According to DFT (LDA), HgZn2Te3 in Imm2 has a hole eff. mass (directional harmonic avg.) of 0.116 mₑ, a G_Hill of 21.81 GPa, an isotropic Young's modulus in the Voigt–Reuss–Hill (VRH) scheme of 57.42 GPa, a Poisson's ratio νH in the Hill approximation of 0.316 and a longitudinal acoustic velocity (polycrystalline average) of 3.469 km s⁻¹.